{"compound": "ScRhAs", "space_group": "Pnma", "method": "r2SCAN meta-GGA", "principal component of the electric field gradient at the scandium site [×10²¹ V/m²]": -1.88, "asymmetry parameter of the electric field gradient at Sc": 0.61, "size of the Sc NMR quadrupolar coupling CQ [MHz]": 9.98, "highest nuclear quadrupole resonance frequency of scandium [MHz]": 2.06, "principal component of the electric field gradient at the rhodium site [×10²¹ V/m²]": 4.31, "asymmetry parameter of the electric field gradient at Rh": 0.61}
{"compound": "PdSbS", "space_group": "Pca21", "method": "r2SCAN meta-GGA", "principal component of the electric field gradient at the antimony site [×10²¹ V/m²]": 20.4, "asymmetry parameter of the electric field gradient at Sb": 0.14, "size of the Sb NMR quadrupolar coupling CQ [MHz]": 268, "highest nuclear quadrupole resonance frequency of antimony [MHz]": 80.0, "principal component of the electric field gradient at the sulfur site [×10²¹ V/m²]": 6.02, "asymmetry parameter of the electric field gradient at S": 0.39}
{"compound": "Cl2Li", "space_group": "P-1", "method": "r2SCAN+rVV10", "principal component of the electric field gradient at the lithium site [×10²¹ V/m²]": -0.053, "asymmetry parameter of the electric field gradient at Li": 0.52, "size of the Li NMR quadrupolar coupling CQ [MHz]": 0.052, "highest nuclear quadrupole resonance frequency of lithium [MHz]": 0.027}
{"compound": "F6SiZn", "space_group": "P-31c", "method": "r2SCAN meta-GGA", "principal component of the electric field gradient at the zinc site [×10²¹ V/m²]": -1.51, "asymmetry parameter of the electric field gradient at Zn": 0.00, "size of the Zn NMR quadrupolar coupling CQ [MHz]": 4.46, "highest nuclear quadrupole resonance frequency of zinc [MHz]": 1.34, "principal component of the electric field gradient at the silicon site [×10²¹ V/m²]": -0.152, "asymmetry parameter of the electric field gradient at Si": 0.00}
{"compound": "F6MoY", "space_group": "R-3", "method": "r2SCAN+U", "principal component of the electric field gradient at the fluorine site [×10²¹ V/m²]": 8.47, "asymmetry parameter of the electric field gradient at F": 0.05}
{"compound": "CaGe2F6", "space_group": "C2/c", "method": "r2SCAN meta-GGA", "principal component of the electric field gradient at the calcium site [×10²¹ V/m²]": 1.89, "asymmetry parameter of the electric field gradient at Ca": 0.81, "size of the Ca NMR quadrupolar coupling CQ [MHz]": 1.86, "highest nuclear quadrupole resonance frequency of calcium [MHz]": 0.371, "principal component of the electric field gradient at the germanium site [×10²¹ V/m²]": -18.2, "asymmetry parameter of the electric field gradient at Ge": 0.03}
{"compound": "C13H19NO4S", "space_group": "P21", "method": "r2SCAN+rVV10", "principal component of the electric field gradient at the nitrogen site [×10²¹ V/m²]": -11.8, "asymmetry parameter of the electric field gradient at N": 0.17, "size of the N NMR quadrupolar coupling CQ [MHz]": 5.85, "highest nuclear quadrupole resonance frequency of nitrogen [MHz]": 4.64, "principal component of the electric field gradient at the sulfur site [×10²¹ V/m²]": 4.62, "asymmetry parameter of the electric field gradient at S": 0.44}
{"compound": "Sc2CuAu", "space_group": "P4/mmm", "method": "r2SCAN meta-GGA", "principal component of the electric field gradient at the scandium site [×10²¹ V/m²]": 0.90, "asymmetry parameter of the electric field gradient at Sc": 0.86, "size of the Sc NMR quadrupolar coupling CQ [MHz]": 4.78, "highest nuclear quadrupole resonance frequency of scandium [MHz]": 0.941, "principal component of the electric field gradient at the copper site [×10²¹ V/m²]": -1.03, "asymmetry parameter of the electric field gradient at Cu": 0.00}
{"compound": "Hf2InN", "space_group": "R3m", "method": "r2SCAN meta-GGA", "principal component of the electric field gradient at the indium site [×10²¹ V/m²]": -22.1, "asymmetry parameter of the electric field gradient at In": 0.00, "size of the In NMR quadrupolar coupling CQ [MHz]": 413, "highest nuclear quadrupole resonance frequency of indium [MHz]": 68.9, "principal component of the electric field gradient at the nitrogen site [×10²¹ V/m²]": -0.33, "asymmetry parameter of the electric field gradient at N": 0.00}
{"compound": "SrSbF5", "space_group": "Pbcm", "method": "r2SCAN meta-GGA", "principal component of the electric field gradient at the strontium site [×10²¹ V/m²]": 1.38, "asymmetry parameter of the electric field gradient at Sr": 0.08, "size of the Sr NMR quadrupolar coupling CQ [MHz]": 10.2, "highest nuclear quadrupole resonance frequency of strontium [MHz]": 1.70, "principal component of the electric field gradient at the antimony site [×10²¹ V/m²]": -31.8, "asymmetry parameter of the electric field gradient at Sb": 0.21}
{"compound": "GeHfSc3Si7", "space_group": "Pmm2", "method": "r2SCAN meta-GGA", "principal component of the electric field gradient at the hafnium site [×10²¹ V/m²]": 3.03, "asymmetry parameter of the electric field gradient at Hf": 0.73, "size of the Hf NMR quadrupolar coupling CQ [MHz]": 247, "highest nuclear quadrupole resonance frequency of hafnium [MHz]": 49.9, "principal component of the electric field gradient at the germanium site [×10²¹ V/m²]": 9.16, "asymmetry parameter of the electric field gradient at Ge": 0.71}
{"compound": "MoZn3", "space_group": "Pm-3m", "method": "r2SCAN meta-GGA", "principal component of the electric field gradient at the molybdenum site [×10²¹ V/m²]": 0.00, "principal component of the electric field gradient at the zinc site [×10²¹ V/m²]": 7.36, "asymmetry parameter of the electric field gradient at Zn": 0.00, "size of the Zn NMR quadrupolar coupling CQ [MHz]": 21.7, "highest nuclear quadrupole resonance frequency of zinc [MHz]": 6.52}
{"compound": "Ga2GdMg3Y2Zn", "space_group": "Amm2", "method": "r2SCAN meta-GGA", "principal component of the electric field gradient at the zinc site [×10²¹ V/m²]": -0.28, "asymmetry parameter of the electric field gradient at Zn": 0.32, "size of the Zn NMR quadrupolar coupling CQ [MHz]": 0.828, "highest nuclear quadrupole resonance frequency of zinc [MHz]": 0.244, "principal component of the electric field gradient at the gallium site [×10²¹ V/m²]": -4.39, "asymmetry parameter of the electric field gradient at Ga": 0.09}
{"compound": "Ni2PtV", "space_group": "I-4m2", "method": "r2SCAN meta-GGA", "principal component of the electric field gradient at the vanadium site [×10²¹ V/m²]": 0.10, "size of the V NMR quadrupolar coupling CQ [MHz]": 0.121, "highest nuclear quadrupole resonance frequency of vanadium [MHz]": 0.025}
{"compound": "CaCo2NSb", "space_group": "Cmcm", "method": "r2SCAN meta-GGA", "principal component of the electric field gradient at the calcium site [×10²¹ V/m²]": 1.84, "asymmetry parameter of the electric field gradient at Ca": 0.97, "size of the Ca NMR quadrupolar coupling CQ [MHz]": 1.81, "highest nuclear quadrupole resonance frequency of calcium [MHz]": 0.349, "principal component of the electric field gradient at the cobalt site [×10²¹ V/m²]": 5.93, "asymmetry parameter of the electric field gradient at Co": 0.78}
{"compound": "INpO", "space_group": "P4/nmm", "method": "r2SCAN+rVV10", "principal component of the electric field gradient at the oxygen site [×10²¹ V/m²]": 0.48, "asymmetry parameter of the electric field gradient at O": 0.98, "size of the O NMR quadrupolar coupling CQ [MHz]": 0.297, "highest nuclear quadrupole resonance frequency of oxygen [MHz]": 0.079, "principal component of the electric field gradient at the iodine site [×10²¹ V/m²]": -3.75, "asymmetry parameter of the electric field gradient at I": 0.27}
{"compound": "In3IrPd2Y3", "space_group": "P-62m", "method": "r2SCAN meta-GGA", "principal component of the electric field gradient at the yttrium site [×10²¹ V/m²]": -1.27, "asymmetry parameter of the electric field gradient at Y": 0.33, "principal component of the electric field gradient at the palladium site [×10²¹ V/m²]": 11.9, "asymmetry parameter of the electric field gradient at Pd": 0.00, "size of the Pd NMR quadrupolar coupling CQ [MHz]": 189, "highest nuclear quadrupole resonance frequency of palladium [MHz]": 56.8}
{"compound": "TlCo2SnCl8", "space_group": "R-3", "method": "r2SCAN+U+rVV10", "principal component of the electric field gradient at the thallium site [×10²¹ V/m²]": 3.65, "asymmetry parameter of the electric field gradient at Tl": 0.00, "principal component of the electric field gradient at the cobalt site [×10²¹ V/m²]": 0.27, "asymmetry parameter of the electric field gradient at Co": 0.00, "size of the Co NMR quadrupolar coupling CQ [MHz]": 2.70, "highest nuclear quadrupole resonance frequency of cobalt [MHz]": 0.579}
{"compound": "AgGe2SiSr2", "space_group": "Fmmm", "method": "r2SCAN meta-GGA", "principal component of the electric field gradient at the silicon site [×10²¹ V/m²]": 2.16, "asymmetry parameter of the electric field gradient at Si": 0.32}
{"compound": "AgGdSrTe3", "space_group": "Cmcm", "method": "r2SCAN+rVV10", "principal component of the electric field gradient at the silver site [×10²¹ V/m²]": 2.07, "asymmetry parameter of the electric field gradient at Ag": 0.41, "principal component of the electric field gradient at the strontium site [×10²¹ V/m²]": -2.33, "asymmetry parameter of the electric field gradient at Sr": 0.19, "size of the Sr NMR quadrupolar coupling CQ [MHz]": 17.2, "highest nuclear quadrupole resonance frequency of strontium [MHz]": 2.86}
{"compound": "HfN2Ti3", "space_group": "Amm2", "method": "r2SCAN meta-GGA", "principal component of the electric field gradient at the hafnium site [×10²¹ V/m²]": 21.2, "asymmetry parameter of the electric field gradient at Hf": 0.48, "size of the Hf NMR quadrupolar coupling CQ [MHz]": 1730, "highest nuclear quadrupole resonance frequency of hafnium [MHz]": 362}
{"compound": "MgPtTaO6", "space_group": "P42nm", "method": "r2SCAN meta-GGA", "principal component of the electric field gradient at the magnesium site [×10²¹ V/m²]": 0.64, "asymmetry parameter of the electric field gradient at Mg": 0.58, "size of the Mg NMR quadrupolar coupling CQ [MHz]": 3.07, "highest nuclear quadrupole resonance frequency of magnesium [MHz]": 0.871, "principal component of the electric field gradient at the tantalum site [×10²¹ V/m²]": 11.2, "asymmetry parameter of the electric field gradient at Ta": 0.57}
{"compound": "Br4Cs2F2Nb", "space_group": "C2/m", "method": "r2SCAN+rVV10", "principal component of the electric field gradient at the cesium site [×10²¹ V/m²]": -1.88, "asymmetry parameter of the electric field gradient at Cs": 0.70, "size of the Cs NMR quadrupolar coupling CQ [MHz]": 0.156, "highest nuclear quadrupole resonance frequency of cesium [MHz]": 0.032, "principal component of the electric field gradient at the niobium site [×10²¹ V/m²]": -5.44, "asymmetry parameter of the electric field gradient at Nb": 0.13}
{"compound": "Cr2LaNaO8", "space_group": "I-4m2", "method": "r2SCAN meta-GGA", "principal component of the electric field gradient at the sodium site [×10²¹ V/m²]": 0.32, "asymmetry parameter of the electric field gradient at Na": 0.00, "size of the Na NMR quadrupolar coupling CQ [MHz]": 0.796, "highest nuclear quadrupole resonance frequency of sodium [MHz]": 0.398, "principal component of the electric field gradient at the lanthanum site [×10²¹ V/m²]": 0.89, "asymmetry parameter of the electric field gradient at La": 0.00}
{"compound": "BaF6HgNi", "space_group": "P-31c", "method": "r2SCAN+U", "principal component of the electric field gradient at the barium site [×10²¹ V/m²]": -2.95, "asymmetry parameter of the electric field gradient at Ba": 0.00, "size of the Ba NMR quadrupolar coupling CQ [MHz]": 16.8, "highest nuclear quadrupole resonance frequency of barium [MHz]": 8.42, "asymmetry parameter of the electric field gradient at Ni": 0.00}
{"compound": "IrLa2PdZn", "space_group": "P4/nmm", "method": "r2SCAN meta-GGA", "principal component of the electric field gradient at the palladium site [×10²¹ V/m²]": -5.63, "asymmetry parameter of the electric field gradient at Pd": 0.00, "size of the Pd NMR quadrupolar coupling CQ [MHz]": 89.9, "highest nuclear quadrupole resonance frequency of palladium [MHz]": 27.0, "principal component of the electric field gradient at the zinc site [×10²¹ V/m²]": -1.16, "asymmetry parameter of the electric field gradient at Zn": 0.00}
{"compound": "F6InScTl2", "space_group": "R-3", "method": "r2SCAN meta-GGA", "principal component of the electric field gradient at the indium site [×10²¹ V/m²]": 2.24, "asymmetry parameter of the electric field gradient at In": 0.00, "size of the In NMR quadrupolar coupling CQ [MHz]": 41.7, "highest nuclear quadrupole resonance frequency of indium [MHz]": 6.95, "principal component of the electric field gradient at the fluorine site [×10²¹ V/m²]": 1.96, "asymmetry parameter of the electric field gradient at F": 0.27}
{"compound": "C16H18Cl2N2OZn", "space_group": "P-1", "method": "r2SCAN+rVV10", "principal component of the electric field gradient at the zinc site [×10²¹ V/m²]": 5.67, "asymmetry parameter of the electric field gradient at Zn": 0.32, "size of the Zn NMR quadrupolar coupling CQ [MHz]": 16.7, "highest nuclear quadrupole resonance frequency of zinc [MHz]": 4.92, "principal component of the electric field gradient at the oxygen site [×10²¹ V/m²]": 16.7, "asymmetry parameter of the electric field gradient at O": 0.58}
{"compound": "Ti2Fe2RhIrAl2", "space_group": "P-4m2", "method": "r2SCAN meta-GGA", "principal component of the electric field gradient at the titanium site [×10²¹ V/m²]": 0.82, "asymmetry parameter of the electric field gradient at Ti": 0.96, "size of the Ti NMR quadrupolar coupling CQ [MHz]": 4.89, "highest nuclear quadrupole resonance frequency of titanium [MHz]": 0.943, "principal component of the electric field gradient at the rhodium site [×10²¹ V/m²]": 0.38, "asymmetry parameter of the electric field gradient at Rh": 0.00}
{"compound": "AgAuCuMg3Y3", "space_group": "P-6", "method": "r2SCAN meta-GGA", "principal component of the electric field gradient at the silver site [×10²¹ V/m²]": 4.38, "asymmetry parameter of the electric field gradient at Ag": 0.00}
{"compound": "NaPb2MnBr8", "space_group": "P2/m", "method": "r2SCAN+U+rVV10", "principal component of the electric field gradient at the manganese site [×10²¹ V/m²]": 0.96, "asymmetry parameter of the electric field gradient at Mn": 0.33, "size of the Mn NMR quadrupolar coupling CQ [MHz]": 7.69, "highest nuclear quadrupole resonance frequency of manganese [MHz]": 2.26}
{"compound": "EuI4K2", "space_group": "Pbam", "method": "r2SCAN+rVV10", "principal component of the electric field gradient at the potassium site [×10²¹ V/m²]": 0.84, "asymmetry parameter of the electric field gradient at K": 0.76, "size of the K NMR quadrupolar coupling CQ [MHz]": 1.22, "highest nuclear quadrupole resonance frequency of potassium [MHz]": 0.669, "principal component of the electric field gradient at the europium site [×10²¹ V/m²]": -5.17, "asymmetry parameter of the electric field gradient at Eu": 0.71}